orthorhombic Ga₅Al₃AsSb₇ (space group Pmm2) was studied in r²SCAN, where its unit-cell volume equals 452.7 Å³ and its number of formula units Z equals 1.
Within r²SCAN, monoclinic BaBi₂O₄ (space group C2/m) is found to have a volume of the conventional unit cell of 602.8 Å³ and a number of formula units Z of 4.
Within r²SCAN, orthorhombic SrCuSn₂ (space group Cmcm) is found to have a volume of the unit cell (Z = 4) of 407.7 Å³ and a volume per atom of 25.48 Å³.
monoclinic AgAlCl₅ (space group C2/m) was studied in r2SCAN+rVV10, where its unit cell volume (Z = 4) equals 745.1 Å³ and its volume per atom equals 26.61 Å³.
Within r²SCAN, tetragonal Cr₄RuIr₃ (space group I4/mmm) is found to have a unit-cell volume of 217.0 Å³ and a number of formula units Z of 2.
Within PBE+D3(BJ), tetragonal CdHgTe₂ (space group P4̄m2) is found to have a cell volume of 136.7 Å³ and a number of formula units Z of 1.
Within r²SCAN, Pb4S2SeTe (space group C2/m) is found to have a volume of the unit cell of 468.0 Å³ and a number of atoms in the cell of 16.
rutile-type TaO₂ was studied in r²SCAN, where its cell volume (Z = 2) equals 70.28 Å³.